strontium metavanadate [C2/m, #12], Si_V center | r²SCAN with HSE06 band edges (remark: The perfect crystal gains by a distortion that a defect or a carrier set off in another calculation, so it is probably unstable at 0 K, and these numbers are for the undistorted form) | ZPL position for electron capture by a center of charge 0: 2.62 eV | reorganisation energy λ for electron capture by a centre of charge 0: 0.94 eV | mean energy of the phonons coupled to electron capture by a center of charge 0: 66 meV | lower bound to the Huang-Rhys S factor for electron capture at a centre in charge state 0: 14.1 | luminescence band maximum for radiative capture of an electron by the defect with charge 0: 1.68 eV
Cu₂Te₄W [I4̄2m, #121] | r²SCAN and r²SCAN+rVV10 | largest electro-optic tensor element r_ij: 4.66 pm/V | (n³r)_max: 157 pm/V | maximum electro-optic figure of merit n³r/ε (ε along the field): 14.3 pm/V
palladium selenite [C2/m, #12], Liᵢ center, μ_i fixed by the host's decomposition phases | r²SCAN+rVV10 with HSE06 band edges (remark: further charges may be stable) | energy of formation for net charge +1 with the electron chemical potential at the VBM: 0.16 eV
AsGaInP [R3m, #160], at a temperature of 300 K | r²SCAN+rVV10 | lattice thermal conductivity κ_L: 22 W/(m K) | lattice contribution to thermal conductivity in the isotopically pure limit: 22 W/(m K) | lattice thermal conductivity of a polycrystal with 100 nm grains: 8.3 W/(m K) | lattice thermal diffusivity α_L: 14 mm²/s | volumetric heat capacity at constant volume: 1.59 MJ/(m³ K) | heat-capacity-weighted anharmonic linewidth (% of frequency): 1.0
kesterite copper zinc germanium selenide | r2SCAN | electron DOS mass m_de: 0.069 m_e | N_C (300 K): 4.6e+17 cm⁻³ | spacing of the two lowest CBs: 1.53 eV | hole eff. mass: 0.61 m_e | m*_DOS,h: 0.82 m_e | hole effective density of states (Nv) at 300 K: 1.9e+19 cm⁻³
Cs₂MnO₄Rb [Imm2, #44], (100) surface, film thickness 9.4 Å | r²SCAN+rVV10 | maximum local spin moment: 1.541 Bohr magnetons
H₃Lu₃SeTe₂ [R32, #155] | PET-OMAD-S (machine-learned potential) | B_0: 65 GPa
BaGe₄Rh₂S₆ [Pbca, #61], O_S center, on the 8c site with fractional coordinates (0.01, 0.11, 0.96) | r²SCAN with HSE06 band edges | transition level (0/2-) above E_v: 1.52 eV | transition level (0/2-) below E_c: 0.54 eV